r2SCAN meta-GGA predicts that Sc$_{2}$Pt$_{2}$GeSi$_{3}$ (space group Cm) has an optical reflectivity R at 450 nm of 53 %, an optical reflectivity R at 550 nm of 53 %, an optical reflectivity R at 633 nm of 53 % and an optical reflectivity R at 650 nm of 53 %.
r2SCAN meta-GGA gives PbSb2O6 (space group P-31m) (at 300 K) a median mean free path (MFP) of heat-conducting phonons of 11 nm, a median group speed of heat-conducting phonon modes of 2.2 km s⁻¹ and a median phonon scattering time for heat-carrying modes of 4.8 ps.
r²SCAN+U gives Na$_{2}$Ni$_{3}$F$_{8}$ (space group C2/m) a m$_{e}$* of 18.00 mₑ.
r2SCAN meta-GGA predicts that SiO2 (space group C2/m) has a minimum Si–O interatomic distance of 1.60 Å.